Computed values

crystal  symmetry  system  functional  result  lab value
CoSr2N2O8  C2/m  pressure: 8 GPa  LDA+U  largest spin moment on one atom 2.538 μB  -
MnAc2O5  Pnma  -  DFT-HSE06  calculated least direct gap 4.02 eV  -
Zn2Ni9Zr  P4/mmm  -  DFT-r2SCAN  unscreened plasma energy of free electrons 3.45 eV; least unscreened plasma energy over polarisations 2.47 eV; lowest plasmon 13.57 eV; plasmonic quality −ε1/ε2 at 633 nm 0.50; sunlight absorbed by an opaque piece 36 %; daylight through a 10 nm film 21 %  -
cubic tantalum nitride  -  -  DFT-r2SCAN  energy of formation -1.0 eV/atom  TaN (phase not stated): formation enthalpy -252.3 kJ/mol (298 K)
Ti6PtBi2  P-62m  -  DFT-r2SCAN  resistivity times mean free path along worst axis 68.8 ×10⁻¹⁶ Ω m²  -
NpSrRa2O6  P2_1/c  -  DFT-r2SCAN  calculated band gap 2.3 eV  -
Ca3ZnAl4O10  Pca21  -  DFT-r2SCAN  calculated band gap 4.2 eV  -
Hg3K2Ge2Te8  C2  -  r2SCAN+rVV10  mean Bader charge (K) 0.81 e; mean Bader charge (Hg) 0.16 e; mean Bader charge (Ge) 0.46 e; mean Bader charge (Te) -0.38 e  -
behierite (tantalum borate)  -  neutral tantalum-site vacancy, Ta-rich  DFT-r2SCAN  unrelaxed formation energy 20.95 eV; change of net moment 1 μB  -
Ti2MgS4  C2  -  DFT-r2SCAN  volume 18 Å³/atom  -
BaSr2CaSb2O  I4mm  -  r2SCAN and r2SCAN+rVV10  static permittivity 18  -
Mg2Mn3TiS8  C2/m  -  DFT-r2SCAN  states at the Fermi level per eV per atom of its element (Mn 3d) 0.33; states at the Fermi level per eV per atom of its element (Ti 3d) 0.30; states at the Fermi level per eV per atom of its element (S 3p) 0.20  -